Simulation summary

Task: estimate the r2SCAN+U result for Cu32Hg15SnO64 (I-4).
Answer: unit cell volume (Z = 2) 2464 Å³

Q: What does r²SCAN give for RbGe2 (P6_3/mmc)?
A: The unit cell volume is 176.1 Å³ and the number of atoms in the cell is 6.

Task: estimate the r²SCAN result for YSc2S3 (P-3m1).
Answer: unit cell volume 113.1 Å³ and number of atoms in the cell 6

Task: estimate the B3LYP result for In7Ga24AsO48 (Cm).
Answer: unit cell volume (160 atoms) 1965 Å³

Q: What does LDA give for Ti2WMoSi4 (Pm)?
A: The unit cell volume is 111.8 Å³ and the number of atoms in the cell is 8.

Task: estimate the SevenNet-0 (machine-learned potential) result for Li2CdSn (Fm-3m).
Answer: unit cell volume (Z = 4) 307.0 Å³ and volume per atom 19.19 Å³

Q: What does r²SCAN give for Ir3Ge4 (C2/m)?
A: The unit cell volume (14 atoms) is 245.7 Å³ and the volume per atom is 17.55 Å³.

Task: estimate the PBEsol result for antifluorite beryllium carbide.
Answer: unit cell volume 80.07 Å³, number of formula units Z 4 and volume per atom 6.672 Å³

Q: What does LAK give for Be2Zr (P6/mmm)?
A: The unit cell volume (3 atoms) is 41.91 Å³.

Q: What does r²SCAN give for Ca2TiBiO6 (R3)?
A: The unit cell volume (hexagonal axes, 30 atoms) is 396.8 Å³.

Q: What does r²SCAN give for Sc2Ir2Ga3Al (Cm)?
A: The unit cell volume is 269.4 Å³ and the number of formula units Z is 2.

Task: estimate the r²SCAN result for Cu3ZrO5 (P-1).
Answer: unit cell volume (Z = 4) 391.7 Å³

Q: What does r²SCAN give for Al4B2N4AsP (Cm)?
A: The unit cell volume (24 atoms) is 273.5 Å³.

Q: What does HISS give for NiAlAs (F-43m)?
A: The unit cell volume (12 atoms) is 172.7 Å³.

Task: estimate the PBE result for Mg2SnSiN4 (I-4).
Answer: unit cell volume 199.9 Å³, number of atoms in the cell 16 and volume per atom 12.49 Å³

Task: estimate the PET-OMAD-S (machine-learned potential) result for In2AlNSb2 (I-4m2).
Answer: unit cell volume 302.8 Å³ and number of atoms in the cell 12

Q: What does MACE-MPA-0 (machine-learned potential) give for Zr2TiN3 (P-3m1)?
A: The unit cell volume (Z = 1) is 68.18 Å³.

Q: What does LDA give for SnPb3 (Pm-3m)?
A: The unit cell volume is 112.7 Å³, the number of atoms in the cell is 4 and the volume per atom is 28.16 Å³.

Q: What does PBEsol give for As2FeAlS6 (R3m)?
A: The unit cell volume (hexagonal axes) is 623.3 Å³, the number of formula units Z is 3 and the volume per atom is 20.78 Å³.

Q: What does MACE-MPA-0+D3(BJ) (machine-learned potential) give for Cu2Sc2SeSTe2 (C2)?
A: The unit cell volume is 336.5 Å³ and the number of atoms in the cell is 16.

Task: estimate the PET-MAD-S 1.6+D3(BJ) (machine-learned potential) result for γ-copper(I) chloride.
Answer: unit cell volume 150.2 Å³ and number of formula units Z 4

Task: estimate the r²SCAN result for Zr3C2Si (P6_3/mmc).
Answer: unit cell volume 182.6 Å³, number of formula units Z 2 and volume per atom 15.21 Å³

Task: estimate the MACE-MPA-0 (machine-learned potential) result for TiVCSi (R3m).
Answer: unit cell volume (hexagonal axes) 148.8 Å³, number of atoms in the cell 12 and volume per atom 12.40 Å³

Q: What does r²SCAN give for Pr3AlN (Pm-3m)?
A: The unit cell volume is 128.4 Å³ and the number of atoms in the cell is 5.